First-principles data

At the r2SCAN meta-GGA level, LaVN3 in P1 shows a cell volume (Z = 2) of 128.8 Å³.
At the HSE06 hybrid DFT level, trigonal CoMnCsCl<sub>6</sub> in P312 shows a cell volume (Z = 1) of 269.3 Å³.